DFT results

formula, symmetry, method, result
CaAgZn, "Ima2, No. 46", r2SCAN meta-GGA, distance to the convex hull 3 meV/atom; cohesion energy 2.44 eV atom⁻¹; N(EF) 0.53 per eV per atom; bare electronic specific heat coefficient γ 3.75 mJ/(mol K²); ρ 5.43 g/cc
Y₅Pd₂Sn, "I4/mcm, No. 140", r2SCAN meta-GGA, distance to the convex hull 17 meV/atom; cohesion energy 4.75 eV atom⁻¹; N(EF) 0.90 per eV per atom; bare electronic specific heat coefficient γ 16.96 mJ/(mol K²); ρ 6.22 g/cc; SOC-corrected formation energy -0.739 eV atom⁻¹